We ran HSE06 on BeZn4S3Se2 (space group R3m) and found that its volume is 20.1 Å³ per atom.
We ran r2SCAN+rVV10 with HSE06 band edges on hexagonal GaN(11-20) deposited on ferroelectric orthorhombic HfO2(210) and found that its valence offset (film less substrate) is 1.75 eV and its conduction offset (film less substrate) is -1.09 eV. Measurements on the interface of GaN with HfO2 find a valence band offset of 0.5 eV (GaN's edge is the higher, ALD film, XPS) and a conduction band offset of 0.9 eV (HfO2's edge is the higher, PEALD HfO2, XPS).
We ran r²SCAN on GaPd4Pt4 (space group I4/mmm, #139) and found that its states at the Fermi level is 1.03 per eV per atom.
We ran r²SCAN on NiSn3 (space group P63/m, #176) and found that its bulk modulus is 65 GPa.
When S11Ta2Tl4 (space group P-1, #2) is calculated with r2SCAN+rVV10, the elastic constant (C45) is -0.1 GPa, the elastic constant (C46) is 0.1 GPa and the elastic constant (C56) is 0.5 GPa.
We ran MACE-MPA-0 (machine-learned potential) on Ag2Li2Se4Ti (space group C222, #21) and found that its lowest optical phonon at the zone centre (negative if imaginary) is -150.2 cm⁻¹.
When In2Ga5N7 (space group R3m) is calculated with r²SCAN, the lowest optical phonon at the zone centre (negative if imaginary) is 50.27 cm⁻¹.
When p-type carriers in F6SnZn2 (space group P-31m, #162) is calculated with r2SCAN + spin-orbit coupling, the Seebeck coefficient at 900 K (doping 1e+18 per cm³) is 731 μV/K, the Seebeck coefficient at 900 K (doping 1e+19 per cm³) is 533 μV/K, the Seebeck coefficient at 900 K (doping 1e+20 per cm³) is 337 μV/K and the Seebeck coefficient at 900 K (doping 1e+21 per cm³) is 160 μV/K.
When MoSe2(0001) deposited on AlF3(10-11) is calculated with r2SCAN+rVV10, the work of separation is 0.17 J/m², the shortest distance across is 3.06 Å and the interface dipole is -0.26 eV.
When Fe3Rh2Pt (space group P4/mmm) is calculated with r²SCAN, the states at Fermi level with spin-orbit coupling is 0.52 per eV per atom and the cohesive energy with spin-orbit coupling is 5.14 eV/atom.
When Cd4S2Se3Zn (space group R3m, #160) (+1% equibiaxial strain in (0001)) is calculated with r2SCAN+rVV10, the energy relative to the unstrained cell is 1.446 meV/atom and the mean in-plane stress, positive in tension is 0.888 GPa.
When GeMgP2 (space group I-42d, #122) is calculated with r²SCAN (remark: a coarse k-mesh leaves it low), the electronic permittivity is 8.0.
We ran phonons alone in PBEsol, with the spins held in order, at 300 K on Fe3Pd (space group Fm-3m, #225) and found that its phonon-limited mean free path of electrons at 300 K is 48.1 nm and its phonon-limited resistivity at 300 K is 4.18 μΩ cm.
When ordered Sr0.375Ca0.625Te (space group R-3m, #166) is calculated with r2SCAN+rVV10, the rms displacement along one axis at 298 K (Sr) is 0.106 Å, the rms displacement along one axis at 298 K (Ca) is 0.111 Å and the rms displacement along one axis at 298 K (Te) is 0.102 Å.
We ran HSE06 + spin-orbit coupling on holes in MgZn3O4 (space group Cm) and found that its Seebeck coefficient at 900 K (doping 1e+18 per cm³) is 820 μV/K, its Seebeck coefficient at 900 K (doping 1e+19 per cm³) is 622 μV/K, its Seebeck coefficient at 900 K (doping 1e+20 per cm³) is 425 μV/K and its Seebeck coefficient at 900 K (doping 1e+21 per cm³) is 233 μV/K.
We ran perturbation theory (r2SCAN) on BiGa2Se4 (space group P4/nnc, #126) (temperature: 900, bands: hse06, carriers: electrons, doping: 19) and found that its electronic permittivity, as AMSET was given it is 8.0.
We ran r2SCAN+rVV10 on CrNb2Se2S4 (space group Pm) and found that its magnetic moment is 0.00 μB per atom.
When a Mg-on-Al substitution (Mg_Al) in alarsite (AlAsO4) (in the growth regime where the defect forms most readily) is calculated with r2SCAN with HSE06 band edges (remark: further charges may be stable), the formation energy with Fermi level at valence band top (charge +3) is 3.14 eV, the formation energy with Fermi level at valence band top (charge +2) is 2.35 eV, the formation energy with Fermi level at valence band top (charge +1) is 3.12 eV, the formation energy with Fermi level at valence band top (charge 0) is 2.23 eV and the formation energy with Fermi level at valence band top (charge -1) is 4.54 eV.
We ran r2SCAN+rVV10 on P2SeY4 (space group R-3m, #166) and found that its resistivity times mean free path along worst axis is 63.9 ×10⁻¹⁶ Ω m².
When a S-on-As substitution (S_As) in As4Si2Sr3 (space group C2/c, #15) (8f (0.24, 0.43, 0.25), growth conditions giving the lowest defect formation energy) is calculated with r2SCAN+rVV10 with HSE06 band edges, the formation energy with Fermi level in mid gap is 0.64 eV.
We ran r2SCAN+rVV10 on CuGaSe2(101) deposited on MgGeP2(101), coincidence cell 2 (remark: this method missed its lab check) and found that its valence offset (film less substrate) is 0.22 eV and its conduction offset (film less substrate) is -0.89 eV.
When CMgN2 (space group R-3m, #166) is calculated with r²SCAN (remark: without LO-TO splitting), the highest zone-center phonon is 2140 cm⁻¹.
We ran r²SCAN on Co4Al2Si3Ge (space group Cm) and found that its density of states within about 0.2 eV of the Fermi level is 0.293 states/eV per atom.
We ran r²SCAN on Ga4Ir3PtSr2 (space group P-4m2, #115) and found that its absorption of a small sphere in water (400 to 700 nm) is 18 μm²/μm³ and its absorption of a small sphere in water (700 to 1350 nm) is 4.9 μm²/μm³.
When C14H26Cu2N4O10 (space group P-1) is calculated with r2SCAN+rVV10, the electron density of states mass is 5.7 m_e, the effective density of conduction states at 300 K is 3.4e+20 per cm³, the distance to the next conduction band of its spin is 0.16 eV, the distance to the conduction bottom of the other spin is 0.63 eV, the hole mass is 3.8 m_e and the hole density of states mass is 5.5 m_e.
When Ca3InP (space group C2/m, #12) is calculated with r2SCAN+rVV10, the reflectance (450 nm) is 40 %, the reflectance (550 nm) is 43 %, the reflectance (633 nm) is 41 % and the reflectance (650 nm) is 41 %.
We ran AM05 on B2Co3Lu (space group P6/mmm, #191) and found that its spin moment of Co is 0.00 μB.
We ran r2SCAN+rVV10 on KTbS2(0001) deposited on cubic ZrO2(111) and found that its work of separation is 0.21 J/m², its shortest distance across is 2.93 Å and its interface dipole is -0.79 eV.
When MnNi2Pt (space group P4/mmm, #123) is calculated with r²SCAN, the mean Bader basin volume (Mn) is 9.9 Å³, the mean Bader basin volume (Ni) is 11.2 Å³ and the mean Bader basin volume (Pt) is 18.0 Å³.
We ran r2SCAN+rVV10 shifted to the HSE06 gap on Na2In2Se3S (space group C2) and found that its refractive index at long wavelengths is 2.22, its electronic permittivity is 4.92, its refractive index at 589 nm is 2.37, its birefringence at long wavelengths is 0.088, its birefringence at 589 nm is 0.073 and its onset of direct absorption at 1 per μm is 2.59 eV.
When BBaO5P (space group P3221, #154) is calculated with r²SCAN (remark: signs depend on the cell's orientation), the ions' part of the Pockels coefficient (r11) is 0.31 pm/V and the ions' part of the Pockels coefficient (r41) is 0.28 pm/V.
We ran r2SCAN+U on O9Sc2V4 (space group P2/c, #13) and found that its elastic constant (C11) is 341 GPa, its elastic constant (C12) is 162 GPa, its elastic constant (C13) is 146 GPa, its elastic constant (C22) is 328 GPa, its elastic constant (C23) is 140 GPa and its elastic constant (C33) is 306 GPa.